DFT results

With the study of a defect in HSE06 (with r2SCAN+rVV10's lattice and size correction), we obtain for a silver vacancy defect in Ag₂ZnSnTe₃S (space group No. 8) a defect's acceptor level by HSE06, above the valence-band top of 0.07 eV and a defect's deepest level by HSE06, from the nearer band edge of 0.07 eV.
With the study of a defect in HSE06 (with r2SCAN's lattice and size correction), we obtain for oxygen substituting for nitrogen in InAl₂N₃ (space group No. 136) a defect's acceptor level by HSE06, above the valence-band top of 3.32 eV, a defect's deepest level by HSE06, from the nearer band edge of 0.08 eV and a O's donor level below the conduction-band bottom, by HSE06 of 0.08 eV.
Calculations on polonium substituting for bismuth in matlockite-type BiOCl with the study of a defect in HSE06 (with r2SCAN+rVV10's lattice and size correction) yield a defect's acceptor level by HSE06, above the valence-band top of 3.50 eV, a defect's deepest level by HSE06, from the nearer band edge of 0.06 eV and a dopant donor level below the conduction-band bottom, by HSE06 of 0.06 eV.
With the study of a defect in HSE06 (with r2SCAN+rVV10's lattice and size correction), we obtain for an iodine vacancy defect in CuTe₂I (space group No. 14) a defect's acceptor level by HSE06, above the valence-band top of 1.26 eV, a distance of the I vacancy's deepest level from a band edge, by HSE06 of 0.44 eV and a defect's donor level by HSE06, below the conduction-band bottom of 0.44 eV.
With the study of a defect in HSE06 (on r2SCAN's structures), we obtain for interstitial H in HfTiO4 (space group P-1) a defect's acceptor level by HSE06, above the valence-band top of 4.80 eV, a defect's deepest level by HSE06, from the nearer band edge of 1.01 eV and an interstitial hydrogen's donor level below the conduction-band bottom, by HSE06 of 1.01 eV.